{"compound": "Bi1 Cs1", "space_group": "P21/c, monoclinic", "system": "temperature: 300", "method": "r2SCAN+rVV10", "c-axis κ_lat at 300 K from first-principles Boltzmann transport (r²SCAN) [W m-1 K-1]": 0.26}
{"compound": "Al1 Ga2 N3", "space_group": "P3m1, trigonal", "system": "temperature: 300", "method": "DFT (r2SCAN)", "c-axis κ_lat at 300 K from first-principles Boltzmann transport (r²SCAN) [W m-1 K-1]": 72.48, "increase in κ_L from natural abundance to isotopically pure at 300 K in r2SCAN [%]": 12.5}
{"compound": "antimony tritelluride", "space_group": "P63mc, hexagonal", "system": "temperature: 300", "method": "r2SCAN+rVV10", "c-axis κ_lat at 300 K from first-principles Boltzmann transport (r²SCAN) [W m-1 K-1]": 0.50, "experiment": "Sb2Te3 (R-3m): thermal conductivity 1 W/(m K) (along c, bulk, approximate)"}